We ran r2SCAN + spin-orbit coupling on electrons in quartz-type BPO4 (P3_121) and found that its Seebeck coefficient at 300 K (doping 1e+18 per cm³) is -416 μV/K, its Seebeck coefficient at 300 K (doping 1e+19 per cm³) is -224 μV/K and its Seebeck coefficient at 300 K (doping 1e+20 per cm³) is -75 μV/K.
When holes in BaIn2P2 (P21/m) is calculated with r2SCAN + spin-orbit coupling (remark: The undoped crystal's own electrons and holes change the coefficient by 10 μV/K or more up to 10¹⁹ per cm³ at 900 K, and the second set's often at heavier doping and lower temperature too. Those values hang on the gap, and on giving electrons and holes the same relaxation time. r2SCAN usually makes a gap too narrow. HSE06 gives these bands a gap of 0.96 eV), the Seebeck coefficient at 300 K (doping 1e+18 per cm³) is 474 μV/K, the Seebeck coefficient at 300 K (doping 1e+19 per cm³) is 279 μV/K, the Seebeck coefficient at 300 K (doping 1e+20 per cm³) is 113 μV/K and the Seebeck coefficient at 300 K (doping 1e+21 per cm³) is 24 μV/K.
When holes in monoclinic La2 Na1 O6 Ta1 (P2_1/c) is calculated with HSE06 + spin-orbit coupling, the Seebeck coefficient at 300 K (doping 1e+18 per cm³) is 752 μV/K, the Seebeck coefficient at 300 K (doping 1e+19 per cm³) is 553 μV/K, the Seebeck coefficient at 300 K (doping 1e+20 per cm³) is 355 μV/K and the Seebeck coefficient at 300 K (doping 1e+21 per cm³) is 162 μV/K.
When electrons in monoclinic Nb1 O4 Pr1 (C2/c) is calculated with HSE06, the Seebeck coefficient at 300 K (doping 1e+18 per cm³) is -547 μV/K, the Seebeck coefficient at 300 K (doping 1e+19 per cm³) is -352 μV/K, the Seebeck coefficient at 300 K (doping 1e+20 per cm³) is -185 μV/K and the Seebeck coefficient at 300 K (doping 1e+21 per cm³) is -92 μV/K.
When electrons in orthorhombic Ge1 Rh1 Ta1 (Pnma) is calculated with HSE06 + spin-orbit coupling, the Seebeck coefficient at 300 K (doping 1e+18 per cm³) is 15 μV/K, the Seebeck coefficient at 300 K (doping 1e+19 per cm³) is 15 μV/K, the Seebeck coefficient at 300 K (doping 1e+20 per cm³) is 10 μV/K and the Seebeck coefficient at 300 K (doping 1e+21 per cm³) is -17 μV/K.
When holes in half-Heusler LiInSn (F-43m) is calculated with HSE06 + spin-orbit coupling, the Seebeck coefficient at 300 K (doping 1e+18 per cm³) is -39 μV/K, the Seebeck coefficient at 300 K (doping 1e+19 per cm³) is -35 μV/K, the Seebeck coefficient at 300 K (doping 1e+20 per cm³) is 34 μV/K and the Seebeck coefficient at 300 K (doping 1e+21 per cm³) is 18 μV/K.
We ran r2SCAN + spin-orbit coupling on electrons in 2H-CuInO2 (remark: The undoped crystal's own electrons and holes change the coefficient by 10 μV/K or more up to 10¹⁸ per cm³ at 600 K and up to 10¹⁹ at 900 K, and the second set's often at heavier doping and lower temperature too. Those values hang on the gap, and on giving electrons and holes the same relaxation time. r2SCAN usually makes a gap too narrow. HSE06 gives these bands a gap of 1.68 eV) and found that its Seebeck coefficient at 300 K (doping 1e+18 per cm³) is -404 μV/K, its Seebeck coefficient at 300 K (doping 1e+19 per cm³) is -212 μV/K and its Seebeck coefficient at 300 K (doping 1e+20 per cm³) is -72 μV/K.
We ran r2SCAN + spin-orbit coupling on holes in Sr2ScGaS5 (Cmc21) and found that its Seebeck coefficient at 300 K (doping 1e+18 per cm³) is 572 μV/K, its Seebeck coefficient at 300 K (doping 1e+19 per cm³) is 376 μV/K, its Seebeck coefficient at 300 K (doping 1e+20 per cm³) is 197 μV/K and its Seebeck coefficient at 300 K (doping 1e+21 per cm³) is 70 μV/K.
We ran HSE06 + spin-orbit coupling on electrons in monoclinic Ca1 Nb2 O6 (C2/m) and found that its Seebeck coefficient at 300 K (doping 1e+18 per cm³) is -565 μV/K, its Seebeck coefficient at 300 K (doping 1e+19 per cm³) is -368 μV/K, its Seebeck coefficient at 300 K (doping 1e+20 per cm³) is -182 μV/K and its Seebeck coefficient at 300 K (doping 1e+21 per cm³) is -61 μV/K.
When holes in gamma-Ca2SiO4 (Pnma) is calculated with r2SCAN + spin-orbit coupling, the Seebeck coefficient at 300 K (doping 1e+18 per cm³) is 716 μV/K, the Seebeck coefficient at 300 K (doping 1e+19 per cm³) is 518 μV/K, the Seebeck coefficient at 300 K (doping 1e+20 per cm³) is 320 μV/K and the Seebeck coefficient at 300 K (doping 1e+21 per cm³) is 128 μV/K.
When holes in orthorhombic Cs2 Li1 S4 V1 (Fddd) is calculated with r2SCAN + spin-orbit coupling, the Seebeck coefficient at 300 K (doping 1e+18 per cm³) is 645 μV/K, the Seebeck coefficient at 300 K (doping 1e+19 per cm³) is 447 μV/K, the Seebeck coefficient at 300 K (doping 1e+20 per cm³) is 253 μV/K and the Seebeck coefficient at 300 K (doping 1e+21 per cm³) is 83 μV/K.
When holes in CaMg3O4 (Pmmm) is calculated with r2SCAN + spin-orbit coupling, the Seebeck coefficient at 300 K (doping 1e+18 per cm³) is 635 μV/K, the Seebeck coefficient at 300 K (doping 1e+19 per cm³) is 438 μV/K, the Seebeck coefficient at 300 K (doping 1e+20 per cm³) is 248 μV/K and the Seebeck coefficient at 300 K (doping 1e+21 per cm³) is 98 μV/K.
When electrons in tetragonal Er2 Ge2 Mg1 (P4/mbm) is calculated with r2SCAN + spin-orbit coupling (remark: The undoped crystal's own electrons and holes change the coefficient by 10 μV/K or more up to 10²¹ per cm³ at 300 K, up to 10²¹ at 600 K and up to 10²¹ at 900 K, and the second set's often at heavier doping and lower temperature too. Those values, of which some even have their sign reversed, hang on the overlap, and on giving electrons and holes the same relaxation time. r2SCAN can close a real gap. In the DFT code and without spin-orbit coupling, HSE06 gives these bands no gap), the Seebeck coefficient at 300 K (doping 1e+18 per cm³) is 2 μV/K, the Seebeck coefficient at 300 K (doping 1e+19 per cm³) is 2 μV/K, the Seebeck coefficient at 300 K (doping 1e+20 per cm³) is 2 μV/K and the Seebeck coefficient at 300 K (doping 1e+21 per cm³) is 3 μV/K.
When holes in rock-salt SrSe (Fm-3m) is calculated with r2SCAN + spin-orbit coupling, the Seebeck coefficient at 300 K (doping 1e+18 per cm³) is 503 μV/K, the Seebeck coefficient at 300 K (doping 1e+19 per cm³) is 307 μV/K, the Seebeck coefficient at 300 K (doping 1e+20 per cm³) is 132 μV/K and the Seebeck coefficient at 300 K (doping 1e+21 per cm³) is 40 μV/K.
We ran r2SCAN + spin-orbit coupling on electrons in orthorhombic Al2 Ba2 O5 (Imma) and found that its Seebeck coefficient at 300 K (doping 1e+18 per cm³) is -400 μV/K, its Seebeck coefficient at 300 K (doping 1e+19 per cm³) is -210 μV/K and its Seebeck coefficient at 300 K (doping 1e+20 per cm³) is -68 μV/K.
When holes in PtSnSe (Pca21) is calculated with r2SCAN + spin-orbit coupling (remark: The undoped crystal's own electrons and holes change the coefficient by 10 μV/K or more up to 10¹⁹ per cm³ at 600 K and up to 10²⁰ at 900 K, and the second set's often at heavier doping and lower temperature too. Those values, of which some even have their sign reversed, hang on the gap, and on giving electrons and holes the same relaxation time. r2SCAN usually makes a gap too narrow. HSE06 gives these bands a gap of 0.67 eV), the Seebeck coefficient at 300 K (doping 1e+18 per cm³) is 551 μV/K, the Seebeck coefficient at 300 K (doping 1e+19 per cm³) is 358 μV/K, the Seebeck coefficient at 300 K (doping 1e+20 per cm³) is 189 μV/K and the Seebeck coefficient at 300 K (doping 1e+21 per cm³) is 64 μV/K.
We ran HSE06 + spin-orbit coupling on holes in orthorhombic Cd1 Se4 Zn3 (Amm2) and found that its Seebeck coefficient at 300 K (doping 1e+18 per cm³) is 460 μV/K, its Seebeck coefficient at 300 K (doping 1e+19 per cm³) is 272 μV/K, its Seebeck coefficient at 300 K (doping 1e+20 per cm³) is 129 μV/K and its Seebeck coefficient at 300 K (doping 1e+21 per cm³) is 44 μV/K.
We ran r2SCAN + spin-orbit coupling on electrons in rock-salt ZnSe (remark: The undoped crystal's own electrons and holes change the coefficient by 10 μV/K or more up to 10²⁰ per cm³ at 300 K, up to 10²⁰ at 600 K and up to 10²¹ at 900 K, and the second set's often at heavier doping and lower temperature too. Those values, of which some even have their sign reversed, hang on the overlap, and on giving electrons and holes the same relaxation time. r2SCAN can close a real gap. HSE06 gives these bands no gap) and found that its Seebeck coefficient at 300 K (doping 1e+18 per cm³) is 41 μV/K, its Seebeck coefficient at 300 K (doping 1e+19 per cm³) is 41 μV/K, its Seebeck coefficient at 300 K (doping 1e+20 per cm³) is 38 μV/K and its Seebeck coefficient at 300 K (doping 1e+21 per cm³) is -13 μV/K.
When holes in tetragonal Hg1 Mg1 Te2 (P-4m2) is calculated with r2SCAN + spin-orbit coupling (remark: The undoped crystal's own electrons and holes change the coefficient by 10 μV/K or more up to 10¹⁸ per cm³ at 900 K, and the second set's often at heavier doping and lower temperature too. Those values hang on the gap, and on giving electrons and holes the same relaxation time. r2SCAN usually makes a gap too narrow. HSE06 gives these bands a gap of 1.13 eV), the Seebeck coefficient at 300 K (doping 1e+18 per cm³) is 470 μV/K, the Seebeck coefficient at 300 K (doping 1e+19 per cm³) is 283 μV/K, the Seebeck coefficient at 300 K (doping 1e+20 per cm³) is 126 μV/K and the Seebeck coefficient at 300 K (doping 1e+21 per cm³) is 37 μV/K.
We ran HSE06 + spin-orbit coupling on holes in rhombohedral Bi2 I1 Te1 (R-3m) and found that its Seebeck coefficient at 300 K (doping 1e+18 per cm³) is 9 μV/K, its Seebeck coefficient at 300 K (doping 1e+19 per cm³) is 15 μV/K and its Seebeck coefficient at 300 K (doping 1e+20 per cm³) is 55 μV/K.
When holes in cadmoselite (CdSe) is calculated with r2SCAN + spin-orbit coupling (remark: The undoped crystal's own electrons and holes change the coefficient by 10 μV/K or more up to 10¹⁸ per cm³ at 900 K, and the second set's often at heavier doping and lower temperature too. Those values hang on the gap, and on giving electrons and holes the same relaxation time. r2SCAN usually makes a gap too narrow. HSE06 gives these bands a gap of 1.45 eV), the Seebeck coefficient at 300 K (doping 1e+18 per cm³) is 512 μV/K, the Seebeck coefficient at 300 K (doping 1e+19 per cm³) is 318 μV/K, the Seebeck coefficient at 300 K (doping 1e+20 per cm³) is 144 μV/K and the Seebeck coefficient at 300 K (doping 1e+21 per cm³) is 45 μV/K.
When electrons in hexagonal Na1 P1 Sr1 (P-62m) is calculated with HSE06 + spin-orbit coupling, the Seebeck coefficient at 300 K (doping 1e+18 per cm³) is -321 μV/K, the Seebeck coefficient at 300 K (doping 1e+19 per cm³) is -149 μV/K and the Seebeck coefficient at 300 K (doping 1e+20 per cm³) is -68 μV/K.
When holes in SrPtSi (P213) is calculated with r2SCAN + spin-orbit coupling (remark: The undoped crystal's own electrons and holes change the coefficient by 10 μV/K or more up to 10²¹ per cm³ at 300 K, up to 10²¹ at 600 K and up to 10²¹ at 900 K, and the second set's often at heavier doping and lower temperature too. Those values hang on the overlap, and on giving electrons and holes the same relaxation time. HSE06 gives these bands no gap), the Seebeck coefficient at 300 K (doping 1e+18 per cm³) is 7 μV/K, the Seebeck coefficient at 300 K (doping 1e+19 per cm³) is 7 μV/K, the Seebeck coefficient at 300 K (doping 1e+20 per cm³) is 7 μV/K and the Seebeck coefficient at 300 K (doping 1e+21 per cm³) is 7 μV/K.
When electrons in tetragonal Br3 Cs1 Pb1 (P4/mbm) is calculated with r2SCAN + spin-orbit coupling, the Seebeck coefficient at 300 K (doping 1e+18 per cm³) is -294 μV/K, the Seebeck coefficient at 300 K (doping 1e+19 per cm³) is -124 μV/K and the Seebeck coefficient at 300 K (doping 1e+20 per cm³) is -38 μV/K.
When electrons in tetragonal O11 Pb9 Ti1 (P4) is calculated with r2SCAN + spin-orbit coupling, the Seebeck coefficient at 300 K (doping 1e+18 per cm³) is -416 μV/K, the Seebeck coefficient at 300 K (doping 1e+19 per cm³) is -226 μV/K, the Seebeck coefficient at 300 K (doping 1e+20 per cm³) is -95 μV/K and the Seebeck coefficient at 300 K (doping 1e+21 per cm³) is -28 μV/K.
When electrons in orthorhombic F3 I1 O1 (P2_12_12_1) is calculated with HSE06 + spin-orbit coupling, the Seebeck coefficient at 300 K (doping 1e+18 per cm³) is -470 μV/K, the Seebeck coefficient at 300 K (doping 1e+19 per cm³) is -275 μV/K and the Seebeck coefficient at 300 K (doping 1e+20 per cm³) is -108 μV/K.
We ran HSE06 + spin-orbit coupling on electrons in Cs2NiF6 (Fm-3m) (remark: The electrons are so heavy that they may hop rather than move in bands, which the calculation assumes) and found that its Seebeck coefficient at 300 K (doping 1e+18 per cm³) is -766 μV/K, its Seebeck coefficient at 300 K (doping 1e+19 per cm³) is -567 μV/K, its Seebeck coefficient at 300 K (doping 1e+20 per cm³) is -369 μV/K and its Seebeck coefficient at 300 K (doping 1e+21 per cm³) is -174 μV/K.
When electrons in δ-Mg(BH4)2 is calculated with r2SCAN + spin-orbit coupling, the Seebeck coefficient at 300 K (doping 1e+18 per cm³) is -430 μV/K, the Seebeck coefficient at 300 K (doping 1e+19 per cm³) is -237 μV/K and the Seebeck coefficient at 300 K (doping 1e+20 per cm³) is -83 μV/K.
We ran r2SCAN + spin-orbit coupling on holes in orthorhombic Ba5 O2 P2 (Ima2) and found that its Seebeck coefficient at 300 K (doping 1e+18 per cm³) is 648 μV/K, its Seebeck coefficient at 300 K (doping 1e+19 per cm³) is 450 μV/K, its Seebeck coefficient at 300 K (doping 1e+20 per cm³) is 252 μV/K and its Seebeck coefficient at 300 K (doping 1e+21 per cm³) is 65 μV/K.
When electrons in half-Heusler MgCuSb is calculated with r2SCAN + spin-orbit coupling (remark: The undoped crystal's own electrons and holes change the coefficient by 10 μV/K or more up to 10²¹ per cm³ at 300 K, up to 10²¹ at 600 K and up to 10²¹ at 900 K, and the second set's often at heavier doping and lower temperature too. Those values hang on the overlap, and on giving electrons and holes the same relaxation time. r2SCAN can close a real gap. HSE06 gives these bands no gap), the Seebeck coefficient at 300 K (doping 1e+18 per cm³) is 0 μV/K, the Seebeck coefficient at 300 K (doping 1e+19 per cm³) is 0 μV/K, the Seebeck coefficient at 300 K (doping 1e+20 per cm³) is -1 μV/K and the Seebeck coefficient at 300 K (doping 1e+21 per cm³) is -11 μV/K.
We ran r2SCAN + spin-orbit coupling on holes in BaGa2Se4 (Cccm) and found that its Seebeck coefficient at 300 K (doping 1e+18 per cm³) is 500 μV/K, its Seebeck coefficient at 300 K (doping 1e+19 per cm³) is 309 μV/K, its Seebeck coefficient at 300 K (doping 1e+20 per cm³) is 159 μV/K and its Seebeck coefficient at 300 K (doping 1e+21 per cm³) is 62 μV/K.
We ran r2SCAN + spin-orbit coupling on electrons in tetragonal Cd2 Hg2 Mg1 Se5 (I-4m2) (remark: The undoped crystal's own electrons and holes change the coefficient by 10 μV/K or more up to 10¹⁸ per cm³ at 900 K, and the second set's often at heavier doping and lower temperature too. Those values hang on the gap, and on giving electrons and holes the same relaxation time. r2SCAN usually makes a gap too narrow. HSE06 gives these bands a gap of 0.87 eV) and found that its Seebeck coefficient at 300 K (doping 1e+18 per cm³) is -177 μV/K and its Seebeck coefficient at 300 K (doping 1e+19 per cm³) is -59 μV/K.